DFT results

ZrSn₂ [Fddd, #70] by r2SCAN+rVV10 → fraction of incident solar radiation absorbed by a flat surface 43 %, plasmonic quality factor −ε1/ε2 at 800 nm 0.00
MgPd2Tl [Fm-3m] by r2SCAN → fraction of incident solar radiation absorbed by a flat surface 27 %, plasmonic quality factor −ε1/ε2 at 633 nm 1.63, reflectance at 633 nm 71 %, daylight transmittance at a film thickness of 10 nm 59 %
ThCuSi [P6₃/mmc, #194] by r2SCAN+rVV10 → fraction of incident solar radiation absorbed by a flat surface 49 %, plasmonic quality factor −ε1/ε2 at 633 nm 0.00, reflectance at 633 nm 53 %, daylight transmittance at a film thickness of 10 nm 26 %, ΔR between polarizations at 633 nm 6 points, second-largest principal plasma energy ħω_p as a fraction of the largest 1
ScZnGa [P6₃mc, #186] by r2SCAN+rVV10 → fraction of incident solar radiation absorbed by a flat surface 45 %, plasmonic quality factor −ε1/ε2 at 1550 nm 0.00, reflectance at 1550 nm 55 %, ΔR between polarizations at 1550 nm 1 points
YRu₂Si₂ [I4/mmm, #139] by r2SCAN → fraction of incident solar radiation absorbed by a flat surface 48 %, plasmonic quality factor −ε1/ε2 at 633 nm 0.00, reflectance at 633 nm 47 %, daylight transmittance at a film thickness of 10 nm 30 %, ΔR between polarizations at 633 nm 0 points, average interband ε2 from 800 to 2500 nm 22.1
SrSn₃ [Pm3̄m, #221] by r2SCAN → fraction of incident solar radiation absorbed by a flat surface 18 %, plasmonic quality factor −ε1/ε2 at 633 nm 1.68, reflectance at 633 nm 84 %, T_vis (10 nm film) 21 %
Ca₂NiIrN₂ [I4/mmm, #139] by r2SCAN+rVV10 → fraction of incident solar radiation absorbed by a flat surface 50 %, plasmonic quality factor −ε1/ε2 at 633 nm 0.13, reflectance at 633 nm 49 %
SrIn₈ [I4/mmm, #139] by r2SCAN → fraction of incident solar radiation absorbed by a flat surface 18 %, plasmonic quality factor −ε1/ε2 at 633 nm 1.29, reflectance at 633 nm 83 %, daylight transmittance at a film thickness of 10 nm 13 %, ΔR between polarizations at 633 nm 5 points, second-largest principal plasma energy ħω_p as a fraction of the largest 0.81
B2 ScCu by r2SCAN → fraction of incident solar radiation absorbed by a flat surface 40 %, plasmonic quality factor −ε1/ε2 at 555 nm 0.13, reflectance at 555 nm 38 %, daylight transmittance at a film thickness of 10 nm 54 %, ΔR between polarizations at 555 nm 0 points, second-largest principal plasma energy ħω_p as a fraction of the largest 1
BaGa3Sn [I4mm] by r2SCAN → fraction of incident solar radiation absorbed by a flat surface 38 %, plasmonic quality factor −ε1/ε2 at 250 nm 1.12, reflectance at 250 nm 63 %, daylight transmittance at a film thickness of 10 nm 16 %, ΔR between polarizations at 250 nm 1 points, second-largest principal plasma energy ħω_p as a fraction of the largest 1
Pd₂BiTe [P6̄m2, #187] by r2SCAN+rVV10 → fraction of incident solar radiation absorbed by a flat surface 30 %, plasmonic quality factor −ε1/ε2 at 633 nm 0.82, reflectance at 633 nm 70 %
TlPbTe₂F₂ [P4mm, #99] by r2SCAN+rVV10 → fraction of incident solar radiation absorbed by a flat surface 39 %, plasmonic quality factor −ε1/ε2 at 1550 nm 4.68, reflectance at 1550 nm 70 %, ΔR between polarizations at 1550 nm 77 points
CaTlP [P4/nmm, #129] by r2SCAN+rVV10 → fraction of incident solar radiation absorbed by a flat surface 63 %, plasmonic quality factor −ε1/ε2 at 633 nm 0.00, reflectance at 633 nm 32 %
GaHfTa₂N₂ [P6₃/mmc, #194] by r2SCAN → fraction of incident solar radiation absorbed by a flat surface 42 %, plasmonic quality factor −ε1/ε2 at 633 nm 0.00, reflectance at 633 nm 57 %, daylight transmittance at a film thickness of 10 nm 16 %
PbCl2-type zirconium diantimonide by r2SCAN+rVV10 → fraction of incident solar radiation absorbed by a flat surface 47 %, plasmonic quality factor −ε1/ε2 at 633 nm 0.00, reflectance at 633 nm 51 %
Na₂Li₃Hg₂Bi₅ [P3m1, #156] by r2SCAN+rVV10 → fraction of incident solar radiation absorbed by a flat surface 43 %, plasmonic quality factor −ε1/ε2 at 633 nm 0.00, reflectance at 633 nm 54 %, daylight transmittance at a film thickness of 10 nm 21 %, ΔR between polarizations at 633 nm 11 points